Calculated properties

* LiMgRh₈Zn₂Ga₄ (I4/mmm): MACE-MPA-0 (machine-learned potential) unit cell volume (32 atoms) 444.4 Å³
* ScPd2 (Fddd): r2SCAN unit cell volume (24 atoms) 397.3 Å³